First-principles data

Formula	Space group	System	lab value	Theory	Remark	Result
Cu2HgGeSeS3	Cm	La on Hg's site	-	DD-RSH-CAM	-	(+/0) donor level above the valence band 1.26 eV; (+/0) donor level below the conduction band 0.00 eV
Lu3NbO7	P-1, No. 2	conduction electrons	-	HSE06 + SOC	-	Seebeck coefficient S at room temperature and doping concentration 1e+18 cm⁻³ -644 μV/K; Seebeck coefficient S at room temperature and doping concentration 1e+19 cm⁻³ -446 μV/K; Seebeck coefficient S at room temperature and doping concentration 1e+20 cm⁻³ -249 μV/K; Seebeck coefficient S at room temperature and doping concentration 1e+21 cm⁻³ -74 μV/K
AgIrY3	Fmmm, No. 69	-	-	DFT-r2SCAN	-	absorptive part of the interband relative permittivity at 0.5 eV 76; absorptive part of the interband relative permittivity at 0.75 eV 41; absorptive part of the interband relative permittivity at 1 eV 32; absorptive part of the interband relative permittivity at 1.25 eV 29; absorptive part of the interband relative permittivity at 1.5 eV 25; absorptive part of the interband relative permittivity at 2 eV 15
Ag12Te6Se	R-3	-	-	DFT-r2SCAN	-	average Bader volume of Ag 19.8 Å3; average Bader volume of Te 31.1 Å3; average Bader volume of Se 25.0 Å3
Ir2LaSiSn	I4mm, No. 107	-	-	PET-OMat-S (machine-learned potential)	-	G_H 70.62 GPa; Young's modulus (Voigt–Reuss–Hill average) 177.0 GPa; single-crystal elastic constant C11 218.9 GPa; single-crystal elastic constant C12 102.0 GPa; single-crystal elastic constant C13 72.12 GPa; single-crystal elastic constant C33 165.1 GPa
Ni2P	P-62m	-	-	DFT-r2SCAN	-	per-atom electron population of the occupied Ni(3d) states 8.8; occupied Ni 3d band center relative to the Fermi level -2.71 eV; per-atom electron population of the occupied P(3p) states 3.9; occupied P 3p band center relative to the Fermi level -6.00 eV
ordered In0.125Ga0.875Sb	F-43m, No. 216	-	-	HSE06+D3	-	theoretical electronic band gap E_g with SOC included 0.56 eV; crystallographic density D_x 5.78 g/cm3; E_compound − E_competing phases 12 meV/atom
C8H14MgN4O8	P21/c	-	-	r2SCAN+rVV10	-	E_hull 115 meV/atom; cohesive energy (E_coh) 4.71 eV atom⁻¹; crystallographic density D_x 1.72 g/cm3
CaS4Y2	Cmmm, No. 65	-	-	r2SCAN+rVV10	-	shear modulus μ 44 GPa; Young modulus 108 GPa
Ag2IrY3(10-10)	P-3m1, No. 164	4.3 Å film	-	DFT-r2SCAN	-	DOS within ~0.2 eV of E_F 0.876 states/eV per atom
C18H10ClN3O3	P-1, No. 2	-	-	r2SCAN+rVV10	-	volume 10.6 Å^3/atom
amorphous B0.54N0.46 (density 2.151 g/cm³)	-	-	-	r2SCAN+rVV10	a learned potential made the glass	minimum thermal conductivity κ_min at room temperature from the Cahill model 1.7 W/m·K; Cahill-Pohl minimum thermal conductivity at high temperature 2.7 W/m·K; v_L 10.3 km/s; transverse elastic wave velocity 5.86 km/s
LiO8ScW2	C2/c, No. 15	-	-	a photodiode's simulation (drift-diffusion, with HSE06's gap and AMSET on r2SCAN's bands)	-	photodiode 3 dB bandwidth 0.71 GHz; η × f_3dB 0.71 GHz; J_sat 98.1 A/cm²; quantum efficiency at a wavelength of 193 nm 100 %
MoNa2O4	Fddd, No. 70	-	-	DFT-r2SCAN	-	max. phonon frequency 922 1/cm; phonon band center 327 1/cm; Θ_D from the first moment of the phonon DOS 627 K; largest phonon DOS gap 429 1/cm; phonon zero-point energy E_ZP 60.8 meV/atom; heat capacity per unit mass at constant volume and 298 K 0.669 J/(g K)
MnNi2Pd9	P4/mmm, No. 123	-	-	DFT-r2SCAN	-	electronic DOS at the Fermi energy 1.07 per eV per atom
Ca4MgN	C2/m, No. 12	-	-	optB86b-vdW	-	volume 29.0 Å^3/atom
O8Sr6Zr	Fm-3m, No. 225	substitutional fluorine on the oxygen site (F_O), site 24e at 0.21 0 0, in the growth that favours it most	-	r2SCAN with HSE06 band edges	further charges may be stable	energy of defect formation with the Fermi level at the gap centre -1.11 eV
Al2RhRu2Ti	Cmmm, No. 65	-	-	DFT-PBEsol	-	softest optical mode frequency at q = 0 (negative if unstable) 136.1 1/cm; λ_ep 0.170; conduction-electron mean free path at room temperature 18.84 nm
Al2Mo5V	P-4m2, No. 115	-	-	DFT-r2SCAN	-	E_f -0.27 eV atom⁻¹
Co2NiCu3Sn2	Pm	-0.5% uniaxial strain along [001]	-	DFT-PBEsol	-	maximum first-shell Co–neighbour separation r_max 2.836 Å; mean lateral strain ε_lat 0.169 %
ordered AlAs0.8Sb0.2	I-4, No. 82	-1.6% uniaxial strain along [001]	-	DFT-HSE06	-	theoretical minimum direct energy gap 2.485 eV
Ag3Pd	Pmmn, No. 59	-	-	DFT-r2SCAN	-	avg. Im ε_inter for λ from 800 to 2500 nm 8.6
ordered Cd0.25Zn0.75S0.75Te0.25	P3m1, No. 156	-	-	r2SCAN-L	-	volume 23.1 Å^3/atom
CsNaO3Ti	Cmcm, No. 63	conduction electrons	-	r2SCAN + SOC	-	Seebeck coefficient S at room temperature and doping concentration 1e+18 cm⁻³ -600 μV/K; Seebeck coefficient S at room temperature and doping concentration 1e+19 cm⁻³ -403 μV/K; Seebeck coefficient S at room temperature and doping concentration 1e+20 cm⁻³ -216 μV/K; Seebeck coefficient S at room temperature and doping concentration 1e+21 cm⁻³ -78 μV/K
AlCuZr	P-62m, No. 189	-	-	DFT-r2SCAN	-	plasma energy 1.88 eV; r.m.s. Fermi speed 2.47 ×10⁵ m/s; bulk resistivity × electron mean free path 36.4 ×10⁻¹⁶ Ω m²; min. plasma freq. 1.87 eV; maximum plasma frequency 1.88 eV; resistivity–mean free path product along the best axis 35.9 ×10⁻¹⁶ Ω m²
AgCu3	C2/m, No. 12	-	-	DFT-r2SCAN	-	shear modulus μ 38.2 GPa; Young modulus 105 GPa; Poisson ratio (ν) 0.37; crystallographic density D_x 9.56 g/cm3; bulk modulus 139 GPa; elastic anisotropy (universal index) 5.4
H2I2PtSr2	P-3m1, No. 164	-	-	DFT-HSE06	-	theoretical energy band gap 2.11 eV
B6Ba7O18Zr	R-3, No. 148	substitutional beryllium on the boron site (Be_B)	-	r2SCAN with HSE06 band edges	-	ZPL (e⁻ capture at q = 0) 4.41 eV; E_rel (e⁻ capture at q = 0) 1.35 eV; average phonon energy for electron capture in charge state 0 63 meV; lower bound on the Huang–Rhys factor S for electron capture in charge state 0 21.6; classical ΔE_b for nonradiative electron capture at charge 0 1.73 eV; photoluminescence peak energy for radiative recombination of a conduction-band electron with the defect in charge state 0 3.06 eV
As2Cl9KRb2	P321, No. 150	-	-	DFT-HSE06	-	theoretical energy band gap 3.12 eV
PbO	P213	-	PbO (phase not stated): density 9.35 g/cm³	DFT-r2SCAN	-	crystallographic density D_x 9.394 g/cm3; mean nearest-neighbour distance 2.266 Å; lattice parameter a 5.404 Å; average distance from the Pb site to its 3 nearest neighbors 2.266 Å
C10H8Br2N2Pd	C2/c	-	-	r2SCAN + SOC	-	VB spin splitting 0.00 meV; valence-band spin-splitting constant 0.00 eV Å; conduction-band spin splitting 0.00 meV; conduction band spin splitting parameter α_c 0.00 eV Å
B5NdNiO10(010)	P21/c, No. 14	top layer a half layer of O, then 2 B (out of NiB2O2), O, BO (out of BO2), O (out of BO2), NiO2 (out of NiB2O2), O, a half layer of O, NdB2, O, O, O, O, NdB2, 2 O, O, NiB2O2, O, BO2 and BO2	-	r2SCAN+U	4f levels left out	position of filled surface states above the valence band edge 0.59 eV; energy separation of unfilled surface states below the conduction-band bottom 0.28 eV; directionally averaged tensile surface stress 0.0 N/m